| crystal | symmetry | case | theory | result |
|---|---|---|---|---|
| tetragonal Mg6Rh2Pt | P42/mnm | - | r²SCAN | ΔE_hull 62 meV per atom; E_coh 3.45 eV per atom; total density of states (TDOS) at E_F 0.44 per eV per atom; bare electronic specific heat coefficient γ 9.45 mJ/(mol K²); crystal density 5.95 g cm⁻³; formation energy per atom including spin-orbit coupling -0.458 eV per atom |
| rhombohedral SrCdSn2O6 | R3 | - | r²SCAN | mean linear expansion coefficient α at room temperature 6.785 ppm/°C; Grüneisen parameter at room temperature 1.110; constant-pressure heat capacity (Cp) at room temperature 199.8 J/(mol K); entropy at 298.15 K 216.6 J/(mol K) |
| orthorhombic ThFe2B2 | Fddd | - | PBEsol, harmonic | upper bound over lower bound of the lowest phononic bandgap from DFT-PBEsol (taken as 1 without a gap) 1.11; harmonic ZPVE at the GGA-PBEsol level 61.9 meV per atom; S_vib (298 K, PBEsol) 114.5 J/(mol K) |
| tetragonal Ga2TeSe2 | I41md | - | r2SCAN, harmonic, at constant volume | constant-volume heat capacity at 298 K (r2SCAN, harmonic approximation) 118.0 J/(mol K) |
| monoclinic CrCo2Ni2 | C2/m | - | PBEsol+DMFT | γ 48.650 mJ/(mol K²) |
| hexagonal Zr6CuAs2 | P-62m | - | r²SCAN | ΔE_hull 21 meV per atom; E_coh 5.60 eV per atom; total density of states (TDOS) at E_F 0.82 per eV per atom; bare electronic specific heat coefficient γ 17.46 mJ/(mol K²); crystal density 7.10 g cm⁻³ |
| orthorhombic LaMg4Ni2 | Cmmm | - | r²SCAN | ΔE_hull 61 meV per atom; E_coh 2.98 eV per atom; total density of states (TDOS) at E_F 0.59 per eV per atom; bare electronic specific heat coefficient γ 9.80 mJ/(mol K²); crystal density 4.11 g cm⁻³ |
| hexagonal BaAgP | P-6m2 | - | r²SCAN | entropy at 298.15 K 121.62 J/(mol K) |
| rhombohedral Y3Ni8Ga | R3m | - | r²SCAN | ΔE_hull 56 meV per atom; E_coh 4.74 eV per atom; total density of states (TDOS) at E_F 0.77 per eV per atom; bare electronic specific heat coefficient γ 21.8 mJ/(mol K²); crystal density 7.78 g cm⁻³ |
| monoclinic ScGeTe3 | P21/m | - | r2SCAN+rVV10 | ΔE_hull 72 meV per atom; E_coh 3.83 eV per atom; total density of states (TDOS) at E_F 0.37 per eV per atom; bare electronic specific heat coefficient γ 4.35 mJ/(mol K²); crystal density 5.60 g cm⁻³; formation energy per atom including spin-orbit coupling -0.677 eV per atom |
| cubic Ti6Pd7Al16 | Fm-3m | - | r²SCAN | ΔE_hull 16 meV per atom; E_coh 4.62 eV per atom; total density of states (TDOS) at E_F 0.27 per eV per atom; bare electronic specific heat coefficient γ 18.9 mJ/(mol K²); crystal density 5.42 g cm⁻³ |
| trigonal VZrPtS6 | P3m1 | same cell size and shape as HfZrPtS6 | PBEsol+DMFT | γ 63.702 mJ/(mol K²) |